Computed values

r2SCAN+rVV10 run on ZnIn2TeSe3 (P1), 300 K finished: median MFP of heat-carrying phonons = 74 nm, median speed of heat-carrying phonons = 1.8 km/s, median relaxation time τ of the heat carriers = 37 ps
r2SCAN+U run on ZnInMoO4 (Imma), 300 K finished: median MFP of heat-carrying phonons = 180 nm, median speed of heat-carrying phonons = 2.9 km/s, median relaxation time τ of the heat carriers = 52 ps
r2SCAN+U run on Co7O2(AsO6)(AsO4) (Imma), 300 K finished: median MFP of heat-carrying phonons = 69 nm, median speed of heat-carrying phonons = 3.2 km/s, median relaxation time τ of the heat carriers = 20 ps
r²SCAN run on La3LuBeS7 (P63), at 300 K finished: median MFP of heat-carrying phonons = 52 nm, median speed of heat-carrying phonons = 2.3 km/s, median relaxation time τ of the heat carriers = 16 ps
r²SCAN run on Ga2AlN3 (Imm2), 300 K finished: median MFP of heat-carrying phonons = 380 nm, median speed of heat-carrying phonons = 4.7 km/s, median relaxation time τ of the heat carriers = 78 ps
r²SCAN run on MnB4 (Pnnm), at 600 K finished: median MFP of heat-carrying phonons = 36 nm, median speed of heat-carrying phonons = 6.6 km/s, median relaxation time τ of the heat carriers = 5.7 ps
r²SCAN run on Sr3Ga2O6 (I4/mmm), 300 K finished: median MFP of heat-carrying phonons = 17 nm, median speed of heat-carrying phonons = 3.3 km/s, median relaxation time τ of the heat carriers = 5.2 ps
r²SCAN run on SrCaZnAsP (Cmc2_1), 600 K finished: median MFP of heat-carrying phonons = 15 nm, median speed of heat-carrying phonons = 2.5 km/s, median relaxation time τ of the heat carriers = 4.8 ps
r2SCAN+rVV10 run on TaS3 (C2/m), 600 K finished: median MFP of heat-carrying phonons = 22 nm, median speed of heat-carrying phonons = 2.2 km/s, median relaxation time τ of the heat carriers = 8.4 ps
r²SCAN run on CsHf2(PO4)3 (R-3c), at 300 K finished: median MFP of heat-carrying phonons = 16 nm, median speed of heat-carrying phonons = 2.6 km/s, median relaxation time τ of the heat carriers = 6.2 ps
r²SCAN run on Gd2SiO4Te (Pbcm), 300 K finished: median MFP of heat-carrying phonons = 13 nm, median speed of heat-carrying phonons = 2.0 km/s, median relaxation time τ of the heat carriers = 7.4 ps
r2SCAN+rVV10 run on ThNBr (P4/nmm), 600 K finished: median MFP of heat-carrying phonons = 8.8 nm, median speed of heat-carrying phonons = 2.5 km/s, median relaxation time τ of the heat carriers = 4.4 ps
r²SCAN run on Ba3ZnSb2O9 (P6_3/mmc), 300 K finished: median MFP of heat-carrying phonons = 4.3 nm, median speed of heat-carrying phonons = 2.2 km/s, median relaxation time τ of the heat carriers = 2.5 ps
r2SCAN+rVV10 run on BiSe2 (C2/m), 300 K finished: median MFP of heat-carrying phonons = 22 nm, median speed of heat-carrying phonons = 1.5 km/s, median relaxation time τ of the heat carriers = 15 ps
r²SCAN run on Na2ZnPt2O6 (C2/m), 300 K finished: median MFP of heat-carrying phonons = 28 nm, median speed of heat-carrying phonons = 3.0 km/s, median relaxation time τ of the heat carriers = 9.1 ps
r2SCAN+U run on Ca2MgFe(CO3)4 (P-1), at 300 K finished: median MFP of heat-carrying phonons = 15 nm, median speed of heat-carrying phonons = 3.6 km/s, median relaxation time τ of the heat carriers = 3.6 ps
r2SCAN+U run on CaV(BO3)2 (P-1), 300 K finished: median MFP of heat-carrying phonons = 19 nm, median speed of heat-carrying phonons = 4.0 km/s, median relaxation time τ of the heat carriers = 4.3 ps
r²SCAN run on WC-type NbN, 300 K finished: median MFP of heat-carrying phonons = 350 nm, median speed of heat-carrying phonons = 5.0 km/s, median relaxation time τ of the heat carriers = 65 ps
r²SCAN run on Zn2GaPN4 (I-4), 600 K finished: median MFP of heat-carrying phonons = 110 nm, median speed of heat-carrying phonons = 4.2 km/s, median relaxation time τ of the heat carriers = 24 ps
r²SCAN run on Sr3Al2P4 (C2/c), 300 K finished: median MFP of heat-carrying phonons = 60 nm, median speed of heat-carrying phonons = 3.0 km/s, median relaxation time τ of the heat carriers = 17 ps
r²SCAN run on Sr3Al2MoO9 (P-3m1), 600 K finished: median MFP of heat-carrying phonons = 5.9 nm, median speed of heat-carrying phonons = 3.7 km/s, median relaxation time τ of the heat carriers = 2.1 ps
r2SCAN+rVV10 run on 1T-TiTe2 (P-3m1), at 600 K finished: median MFP of heat-carrying phonons = 20 nm, median speed of heat-carrying phonons = 1.9 km/s, median relaxation time τ of the heat carriers = 8.6 ps
r²SCAN run on CaAu2(SO4)4 (C2/m), at 300 K finished: median MFP of heat-carrying phonons = 12 nm, median speed of heat-carrying phonons = 2.2 km/s, median relaxation time τ of the heat carriers = 5.5 ps
r2SCAN+U run on Sr2MnO4 (I4/mmm), at 600 K finished: median MFP of heat-carrying phonons = 19 nm, median speed of heat-carrying phonons = 3.6 km/s, median relaxation time τ of the heat carriers = 4.4 ps
r2SCAN+U run on FeGeF6 (P-1), 600 K finished: median MFP of heat-carrying phonons = 5.7 nm, median speed of heat-carrying phonons = 2.7 km/s, median relaxation time τ of the heat carriers = 2.0 ps
r2SCAN+rVV10 run on Sr3In2As4 (C2/c), 300 K finished: median MFP of heat-carrying phonons = 20 nm, median speed of heat-carrying phonons = 2.1 km/s, median relaxation time τ of the heat carriers = 8.0 ps
r2SCAN+U run on BaYCuFeO5 (P4mm), at 600 K finished: median MFP of heat-carrying phonons = 5.7 nm, median speed of heat-carrying phonons = 2.8 km/s, median relaxation time τ of the heat carriers = 2.6 ps
r²SCAN run on Ba2B2O5 (P21/c), at 300 K finished: median MFP of heat-carrying phonons = 25 nm, median speed of heat-carrying phonons = 2.2 km/s, median relaxation time τ of the heat carriers = 10 ps
r2SCAN+U run on CuFeAsO6 (C2/c), 600 K finished: median MFP of heat-carrying phonons = 14 nm, median speed of heat-carrying phonons = 3.6 km/s, median relaxation time τ of the heat carriers = 3.5 ps
r²SCAN run on Mg6Sn2Si (Immm), 300 K finished: median MFP of heat-carrying phonons = 55 nm, median speed of heat-carrying phonons = 2.8 km/s, median relaxation time τ of the heat carriers = 18 ps
r²SCAN run on Li4Ba3As4 (Immm), 600 K finished: median MFP of heat-carrying phonons = 8.3 nm, median speed of heat-carrying phonons = 2.1 km/s, median relaxation time τ of the heat carriers = 3.7 ps
r2SCAN+U run on LaNiO2(O2) (P-1), at 600 K finished: median MFP of heat-carrying phonons = 8.1 nm, median speed of heat-carrying phonons = 2.7 km/s, median relaxation time τ of the heat carriers = 2.9 ps